Task: estimate the r²SCAN+rVV10 result for Cs2RbAcBr6 (cesium rubidium actinium bromide) in P21/c, no. 14.
Answer: volume 43.6 Å³ per atom